Computed values

compound & space group & functional & result \\
\hline
Sb(CH$_3$)(N$_3$)$_2$ & P$\bar{1}$ & r2SCAN+rVV10 & ⟨V$_{Bader}$⟩(Sb) 22.8 Å³; ⟨V$_{Bader}$⟩(C) 12.5 Å³; ⟨V$_{Bader}$⟩(N) 13.7 Å³; ⟨V$_{Bader}$⟩(H) 6.3 Å³ \\
Pu$_2$Rh$_2$In & P4/mbm & r²SCAN & ⟨V$_{Bader}$⟩(Pu) 20.4 Å³; ⟨V$_{Bader}$⟩(Rh) 21.2 Å³; ⟨V$_{Bader}$⟩(In) 23.2 Å³ \\
Hf$_2$ZrMo & P4/mmm & r²SCAN & ⟨V$_{Bader}$⟩(Hf) 18.7 Å³; ⟨V$_{Bader}$⟩(Zr) 22.0 Å³; ⟨V$_{Bader}$⟩(Mo) 22.9 Å³ \\
CaYAg$_{10}$ & Pmmm & r²SCAN & ⟨V$_{Bader}$⟩(Ca) 15.7 Å³; ⟨V$_{Bader}$⟩(Y) 18.4 Å³; ⟨V$_{Bader}$⟩(Ag) 21.2 Å³ \\
Ba$_2$ThS$_6$ & P4$_2$/nmc & r2SCAN+rVV10 & ⟨V$_{Bader}$⟩(Ba) 26.7 Å³; ⟨V$_{Bader}$⟩(Th) 19.4 Å³; ⟨V$_{Bader}$⟩(S) 28.2 Å³ \\
K$_2$MnCr$_2$Se$_6$ & C2/m & r2SCAN+rVV10 & ⟨V$_{Bader}$⟩(K) 21.7 Å³; ⟨V$_{Bader}$⟩(Mn) 10.4 Å³; ⟨V$_{Bader}$⟩(Cr) 10.7 Å³; ⟨V$_{Bader}$⟩(Se) 31.6 Å³ \\
Zr8C5 & R-3m & r²SCAN & ⟨V$_{Bader}$⟩(Zr) 16.6 Å³; ⟨V$_{Bader}$⟩(C) 15.3 Å³ \\
Hf$_2$Co$_3$Ni & R$\bar{3}$m & r²SCAN & ⟨V$_{Bader}$⟩(Hf) 13.7 Å³; ⟨V$_{Bader}$⟩(Co) 13.5 Å³; ⟨V$_{Bader}$⟩(Ni) 14.0 Å³ \\